1. Ta4W5 in I4/mmm: hybrid DFT (HSE06) volume 16.7 Å³/atom
2. Ni2GeSi in Pmn21: DFT (r2SCAN) resistivity at 300 K (a) 11 μΩ cm, resistivity at 300 K (b) 11 μΩ cm, resistivity at 300 K (c) 11 μΩ cm
3. Au₃Ga₄PdY₂ in P4̄m2, tetragonal, neutral Au vacancy defect (5-fold site), 30-atom supercell, referenced to the pure elements: DFT-PBEsol formation energy 1.32 eV
4. Mg₄MnO₅ in C2/m, monoclinic: r²SCAN+U bulk over shear modulus 1.42, longitudinal sound speed 8.94 km/s, transverse sound speed 5.39 km/s, mean sound speed 5.96 km/s, Debye temperature 834 K, minimum lattice thermal conductivity 2.4 W/(m K)
5. Au3In2Bi in Cmcm: DFT (r2SCAN) plasma frequency 5.40 eV, rms Fermi velocity 8.88 ×10⁵ m/s, resistivity times mean free path 15.9 ×10⁻¹⁶ Ω m², lowest plasma frequency 4.99 eV, highest plasma frequency 5.66 eV, resistivity times mean free path along best axis 13.9 ×10⁻¹⁶ Ω m²
6. antifluorite lithium oxide, Sc replacing Li, 1-in-32 replacement: DFT (r2SCAN) net spin moment of the cell 2 μB, largest spin moment on one atom 0.471 μB
7. Pd₆ScSn in P4/mmm, tetragonal, (201) surface: RPBE (remark: on (201), C next to Pd and Sc, H to Pd) energy of CH4's fragments side by side in RPBE 0.70 eV
8. Fe₂Te₂Y₅ in Cmcm, orthorhombic: r²SCAN+rVV10 largest spin moment within a sphere 2.35 μB
9. KBOC (K₃B₆O₁₀Cl) in R3m, rhombohedral: rev-vdW-DF2 lattice constant a 10.098 Å, lattice constant c 8.858 Å; vs measured: a = 10.062, c = 8.836 Å (X-ray diffraction)
10. Pnma TiSi(001) on I41/a CaWO4(112): r²SCAN+rVV10 with HSE06 band edges (remark: this method failed a lab check: a barrier's change between two metals on one substrate) electron barrier 0.944 eV, hole barrier 4.64 eV
11. Ag₂HfLiNaS₄ in P4̄2m, tetragonal: DFT (r2SCAN) lowest optical phonon at the zone centre (negative if imaginary) 37.58 cm⁻¹, mean electronic relative permittivity 4.097, long-wavelength refractive index (mean over directions) 2.024, birefringence (extraordinary less ordinary index) -0.177
12. GaMn₃ in P6₃/mmc, hexagonal: DFT (LDA) volume 10.9 Å³/atom
13. AlCrRh₂ in Fm3̄m, cubic: r²SCAN + SOC orbital moments (spins along [1 1 −1], Rh) -0.009 μB, orbital moments (spins along [1 −1 0], Rh) -0.004 μB
14. PdS₃Sn in C2/m, monoclinic: r²SCAN and r²SCAN+rVV10 static dielectric constant 9.0
15. Ca₂Hf₃Mg₂O₁₂Zr in P4₁, tetragonal: DFT (r2SCAN) density 6.52 g/cm³, energy above competing phases 45 meV/atom, cohesive energy 6.83 eV/atom
16. C₁₁H₁₁BrS₃Si in P1̄, triclinic: r²SCAN+rVV10 hole mass (at 19° from [11−1]) 7.6 m_e, hole mass (at 8° from [101]) 9.9 m_e, hole mass (at 17° from [1−1−1]) 30 m_e
17. NiAl(110)/α-cristobalite-structured SiO₂(001) interface: r²SCAN+rVV10 with HSE06 band edges electron barrier 3.08 eV
18. Ba3Pa2PuN6 in C2/m: DFT (r2SCAN) net magnetic moment 0.00 μB/atom
19. CdCl2 on PtSSe: HSE06 with r²SCAN's spin-orbit shift calculated lower sheet's gap 2.11 eV, calculated upper sheet's gap 5.39 eV
20. AlₓRu₁₋ₓP (x = 0.933) in F4̄3m, cubic, random mixed crystal: DFT (r2SCAN) formation energy -0.67 eV/atom
21. As₃Be₂PSi₂ in C2, monoclinic, Be vacancy defect: r²SCAN with HSE06 band edges (remark: further charges may be stable) transition level above valence band (+2/0) 0.10 eV, transition level below conduction band (+2/0) 1.51 eV, transition level above valence band (0/-1) 0.35 eV, transition level below conduction band (0/-1) 1.26 eV, transition level above valence band (-1/-2) 0.73 eV, transition level below conduction band (-1/-2) 0.87 eV
22. F₆NiZn in R3̄, rhombohedral: r²SCAN+U rms displacement along one axis at 298 K (Zn) 0.086 Å, rms displacement along one axis at 298 K (Ni) 0.074 Å, rms displacement along one axis at 298 K (F) 0.105 Å
23. TiS3 in Cmcm, +0.75% biaxial strain in the (010) plane: DFT (LDA) energy relative to the unstrained cell 1.064 meV/atom, mean in-plane stress, positive in tension 1.291 GPa
24. Cu2MgRh4S8 in R-3m: r²SCAN + SOC (remark: The undoped crystal's own electrons and holes change the coefficient by 10 μV/K or more up to 10¹⁸ per cm³ at 300 K, up to 10²⁰ at 600 K and up to 10²¹ at 900 K, and the second set's often at heavier doping and lower temperature too. Those values, of which some even have their sign reversed, hang on the gap, and on giving electrons and holes the same relaxation time. r2SCAN usually makes a gap too narrow. HSE06 gives these bands a gap of 0.98 eV) undoped conductivity over relaxation time (300 K) 0.010 ×10¹⁸ per Ω m s, undoped conductivity over relaxation time (600 K) 0.70 ×10¹⁸ per Ω m s, undoped conductivity over relaxation time (900 K) 3.3 ×10¹⁸ per Ω m s
25. magnesium indium telluride (MgIn₂Te₄) in I4̄, tetragonal, mobile electrons: HSE06 + SOC Seebeck coefficient at 300 K (doping 1e+18 per cm³) -275 μV/K, Seebeck coefficient at 300 K (doping 1e+19 per cm³) -118 μV/K, Seebeck coefficient at 300 K (doping 1e+20 per cm³) -90 μV/K, Seebeck coefficient at 300 K (doping 1e+21 per cm³) -46 μV/K
26. Bi₃Sc₄ in I4̄3d, cubic: r²SCAN+rVV10 calculated band gap 0.00 eV
27. Ta3N5 in Cmcm, As on Ta's site, site 8f at 0 0.13 0.56: r²SCAN with HSE06 band edges (remark: further charges may be stable) transition level above valence band (+4/0) 0.69 eV, transition level below conduction band (+4/0) 1.55 eV, transition level above valence band (0/-2) 1.80 eV, transition level below conduction band (0/-2) 0.43 eV
28. Bi₂ClDyO₄ in P4/mmm, tetragonal: DFT (r2SCAN) electron density of states mass 0.30 m_e, effective density of conduction states at 300 K 4.1e+18 per cm³, distance to the next conduction band 2.29 eV, hole mass 1.1 m_e, hole density of states mass 2.0 m_e, effective density of valence states at 300 K 7.2e+19 per cm³
29. Se₄W₃ in P6₃/m, hexagonal: hybrid DFT (HSE06) formation energy -0.12 eV/atom
30. CGeSi3 in Imm2: WC (remark: doubtful: it includes the strain energy of another functional's geometry) formation energy 0.16 eV/atom
31. ordered Mg₀.₅Hg₀.₅Se in I4̄2d, tetragonal: r²SCAN+rVV10 shear modulus 15 GPa, Young's modulus 40 GPa
32. W2Mo13 in P-1, (100) surface, 10.2 Å film: DFT (r2SCAN) work function 3.94 eV